DFT results

According to r²SCAN+rVV10, the HfMo₂(100)/PtSi(100) interface has a work of interfacial separation of 5.00 J/m², a shortest interfacial contact distance of 2.41 angstrom and a Φ(film) − Φ(substrate) of -1.55 eV.
At the r²SCAN+rVV10 level, the InTaO₄(1̄11)–Ni(111) interface (remark: this method failed a lab check: a work of adhesion's change between two substrates) shows a work of separation (WoS) of 1.60 J/m², a W_adh (upper limit 2 × metal surface energy) of 1.60 J/m² and a contact angle θ of 111 degrees.
At the r²SCAN+rVV10 level, the Ga₂AsP(100) [zincblende (110)]/Ba₃P₁₄(010) interface shows a work of interfacial separation of 0.60 J/m², a shortest interfacial contact distance of 2.20 angstrom and an interfacial dipole shift of 0.92 eV.
At the r²SCAN+rVV10 level, I-42d AgGaTe2(103) on C2/m AlNbO4(001), fit 2 shows a work of interfacial separation of 0.258 J/m², a shortest interfacial contact distance of 2.40 angstrom and an interfacial dipole shift of 0.434 eV.
At the r²SCAN+rVV10 level, the zinc blende-structured SiC(110)–Ag(001) interface (remark: this method failed its lab check) shows a work of separation (WoS) of 1.77 J/m², a W_adh (upper limit 2 × metal surface energy) of 1.77 J/m² and a contact angle θ of 69 degrees. Experiment gives Ag on SiC a work of adhesion of 0.35 J/m² (1373 K, liquid metal).
At the r²SCAN+rVV10 level, the In(110)/TaGe₂(101̄0) interface, lattice match 2 shows a work of interfacial separation of 1.83 J/m², a shortest interfacial contact distance of 2.84 angstrom and a Φ(film) − Φ(substrate) of 0.0769 eV.
At the r²SCAN+rVV10 level, the hexagonal CdSe(0001)A/Al₅C₃N(0001) interface shows a work of interfacial separation of 0.52 J/m², a shortest interfacial contact distance of 2.73 angstrom and an interfacial dipole shift of 0.93 eV.
At the r²SCAN+rVV10 level, the RuAl(100)/AgIn₅Se₈(001) interface (remark: this method failed a lab check: work of separation) shows a work of interfacial separation of 2.95 J/m².
At the r²SCAN+rVV10 level, the AlAs(110)/ZnSiAs₂(110) interface, lattice match 3 shows a work of separation (WoS) of 0.97 J/m², a shortest interfacial contact distance of 2.36 angstrom and a potential step due to the interface dipole of -0.09 eV.
According to r²SCAN+rVV10, the Li₂O(111)–Ir(111) interface (remark: this method failed a lab check: a work of adhesion's change between two substrates) has a work of separation (WoS) of 0.810 J/m², a W_adh (upper limit 2 × metal surface energy) of 0.809 J/m² and a contact angle θ of 136 degrees.
At the r²SCAN+rVV10 level, the MgAg(110)/CaO(100) interface, lattice match 2 (remark: this method failed a lab check: work of separation) shows a work of interfacial separation of 0.667 J/m².
According to r²SCAN+rVV10, the LaZn(110)/NdHg(110) interface has a work of interfacial separation of 1.99 J/m², a shortest interfacial contact distance of 3.23 angstrom and a Φ(film) − Φ(substrate) of -0.250 eV.